r2SCAN+rVV10 predicts that tetragonal K5Br4F (No. 139) has a nearest-neighbour bond length d(K–F) of 2.71 Å and a nearest-neighbour bond length d(K–Br) of 3.06 Å.

r2SCAN gives half-Heusler TmNiBi an electron effective mass for density of states calculations of 2.8 m_0, an electron effective density of states (Nc) at 300 K of 1.2e+20 cm^-3, an energy difference between the first and second conduction bands of 1.59 eV, an effective mass of holes of 0.25 m_0, a valence-band density-of-states effective mass of 0.78 m_0 and an effective density of states at the valence band edge at 300 K of 1.7e+19 cm^-3.

r2SCAN+SOC gives C11H13BrO (P21) a SOC-corrected r2SCAN band gap of 4.06 eV.

r2SCAN gives orthorhombic MgGa (No. 51) a Ga NQCC (absolute value) of 7.61 MHz and a highest-frequency Ga NQR line of 3.84 MHz.

r2SCAN+SOC gives electrons in Rb2KHoF6 (Fm-3m) a (S²σ/τ)_max at T = 300 K of 3.1 ×10¹⁰ W/(m K² s), a (S²σ/τ)_max at T = 600 K of 8.5 ×10¹⁰ W/(m K² s) and a (S²σ/τ)_max at T = 900 K of 15 ×10¹⁰ W/(m K² s).

r2SCAN predicts that Cu3InS4 (I-42m) (remark: metallic, and in good metals electrons carry most of the heat) has an electronic thermal conductivity from the Wiedemann–Franz law at 300 K of 26 W/(m K), a ratio of bulk to shear moduli (K/G) of 3.79, a longitudinal elastic wave velocity (vl) of 4.86 km s⁻¹, a transverse acoustic velocity of 2.15 km s⁻¹, an average sound velocity of 2.42 km s⁻¹, a Debye characteristic temperature of 270 K and a theoretical minimum κL of 0.71 W/(m K).

r2SCAN+U gives cubic Cu6SnO8 (No. 225) a principal component of the electric field gradient at the copper site of -2.83 ×10²¹ V/m², an asymmetry parameter of the electric field gradient at Cu of 0.52, a Cu NQCC (absolute value) of 15.0 MHz, a highest-frequency Cu NQR line of 7.85 MHz, a principal component of the electric field gradient at the tin site of 0.058 ×10²¹ V/m² and an asymmetry parameter of the electric field gradient at Sn of 0.00.

r2SCAN predicts that hexagonal Ca2CuAuAs2 (No. 187) has a shear elastic modulus of 38.5 GPa, an elastic modulus of 97.4 GPa, a lateral contraction ratio ν of 0.27, a crystal density of 6.39 g/cm3, a bulk modulus under hydrostatic loading of 63.5 GPa and a Ranganathan–Ostoja-Starzewski anisotropy index of 0.54.

r2SCAN predicts that rhombohedral MgAl2SnO6 (No. 146) has an O 2p electron count per atom (filled states) of 5.2 and a normalized first moment of the occupied O 2p projected density of states about the VBM of -2.17 eV.

MVS gives cubic NaMoGa2F6 (No. 225) a maximum local spin moment of 2.583 μ_B.

r2SCAN predicts that GeSi7C2 (R3m) (at 6 GPa) has a lowest Γ-point phonon frequency excluding acoustic modes (imaginary reported as negative) of 80.71 cm^-1.

r2SCAN gives BaSbF7 (P-1) a principal component of the electric field gradient at the barium site of -10.7 ×10²¹ V/m², an asymmetry parameter of the electric field gradient at Ba of 0.89, a Ba NQCC (absolute value) of 61.2 MHz, a highest-frequency Ba NQR line of 34.4 MHz, a principal component of the electric field gradient at the antimony site of -1.13 ×10²¹ V/m² and an asymmetry parameter of the electric field gradient at Sb of 0.62.

r2SCAN with HSE06 band edges gives N replacing S in hexagonal La3MgAlS7 (No. 173) (site 2b at 1/3 2/3 0.78, in the growth that favours it most) (remark: further charges may be stable) a defect formation energy at the valence band maximum (q = +1) of 3.99 eV, a defect formation energy at the valence band maximum (q = 0) of 3.38 eV and a defect formation energy at the valence band maximum (q = -1) of 3.79 eV.

r2SCAN+rVV10 predicts that rhombohedral Ca4S3 (No. 166) has an ωp,a of 1.44 eV, a b-axis plasma energy ħω_p of 1.44 eV, a c-axis plasma energy ħω_p of 0.59 eV and a largest plasma energy ħω_p along any direction of 1.44 eV.

r2SCAN predicts that monoclinic Cs5K3S2Se2 (No. 8) has a shortest S–X distance (X in the first shell) of 3.321 Å and a longest S–X distance (X = first-shell neighbor) of 3.607 Å.

r2SCAN predicts that tetragonal LaTa2Ru2 (No. 139) has a nearest-neighbour bond length d(Ta–Ru) of 2.58 Å and a nearest-neighbour bond length d(La–Ru) of 3.38 Å.

PET-OMAD-S (machine-learned potential) predicts that CoNiSi2 (Pmn21) (+1.8% shear strain between [010] and [001]) has an E_strain of 1.680 meV per atom and a τ of 2.574 GPa.

HSE06 gives trigonal Cs3GaPu2Br9 (No. 164) a calculated band gap of 0.00 eV.

HSE06 gives tetragonal CaLaFe4Si4 (No. 123) a calculated band gap of 0.00 eV.

r2SCAN predicts that γ-manganese tetraphosphide has an average self-force constant of Mn of 335 N/m and an average self-force constant of P of 249 N/m.

r2SCAN gives BaYMnS4 (P-1) a principal component of the electric field gradient at the barium site of -6.98 ×10²¹ V/m², an asymmetry parameter of the electric field gradient at Ba of 0.42, a Ba NQCC (absolute value) of 39.8 MHz, a highest-frequency Ba NQR line of 20.5 MHz, a principal component of the electric field gradient at the yttrium site of 5.49 ×10²¹ V/m² and an asymmetry parameter of the electric field gradient at Y of 0.54.

HSE06 predicts that orthorhombic CuMg14MnO16 (No. 47) has a calculated band gap of 0.13 eV.

r2SCAN gives hexagonal Mg3TcH7 (No. 194) an average partial charge on magnesium by Bader partitioning of 1.67 e, an average partial charge on technetium by Bader partitioning of -0.39 e and an average partial charge on hydrogen by Bader partitioning of -0.66 e.

r2SCAN predicts that hexagonal BaCaPd4Sn2 (No. 187) has a Sn 5p electron count per atom (filled states) of 3.1 and an occupied Sn 5p band center relative to the Fermi level of -2.78 eV.

PBEsol gives Cd substituting for Mg (site 2 of 2) in Mg3Sc9O2 (P-3m1) (1 in 6) a substitution energy E_sub of -0.84 eV.

r2SCANh gives Sr22Nb10O47 (P1) a calculated Eg^dir of 4.09 eV, a calculated energy gap including spin-orbit interaction of 4.00 eV, a crystal density of 4.93 g/cm3 and an E_hull (compound itself excluded from the hull) of 60 meV per atom.

r2SCAN+rVV10 predicts that MnPtSe4 (C2/m) (at 300 K) has a lattice thermal conductivity along the a axis within a single 100 nm grain of 3.1 W/(m K), an intragrain lattice thermal conductivity along b for a grain size of 100 nm of 15 W/(m K) and a κL ∥ c (within one 100 nm grain) of 8.9 W/(m K).

r2SCAN predicts that orthorhombic La2CuAg (No. 31) has a partial DOS of La 5d states at EF per eV and La atom of 0.74, a partial DOS of La 4f states at EF per eV and La atom of 0.076, a partial DOS of Cu 3d states at EF per eV and Cu atom of 0.049 and a partial DOS of Ag 4d states at EF per eV and Ag atom of 0.032.

r2SCAN gives rhombohedral CaTa4Se8 (No. 166) (remark: metallic, and in good metals electrons carry most of the heat) a ratio of bulk to shear moduli (K/G) of 1.61, a longitudinal elastic wave velocity (vl) of 3.28 km s⁻¹, a transverse acoustic velocity of 1.91 km s⁻¹, an average sound velocity of 2.12 km s⁻¹, a Debye characteristic temperature of 219 K and a theoretical minimum κL of 0.48 W/(m K).

r2SCAN predicts that CaMg2Zn (Cmcm) has an average partial charge on calcium by Bader partitioning of 1.30 e, an average partial charge on magnesium by Bader partitioning of 0.60 e and an average partial charge on zinc by Bader partitioning of -2.50 e.

r2SCAN shifted to the HSE06 gap predicts that rhombohedral La2ZnPdO6 (No. 148) has an E_onset (direct absorption, α = 1/μm) of 3.33 eV, a calculated offset of the absorption onset above the band gap of 0.28 eV, an E_onset (direct absorption, α = 10/μm) of 3.61 eV, a direct optical absorption coefficient α at λ = 589 nm of 0.00 per μm and a theoretical maximum power conversion efficiency of a 0.5 μm thick solar cell from direct absorption of 2.2 %.

r2SCAN predicts that cubic LuRh3C (No. 221) has a principal component of the electric field gradient at the lutetium site of 0.00 ×10²¹ V/m², a principal component of the electric field gradient at the rhodium site of 1.19 ×10²¹ V/m², an asymmetry parameter of the electric field gradient at Rh of 0.00 and a principal component of the electric field gradient at the carbon site of 0.00 ×10²¹ V/m².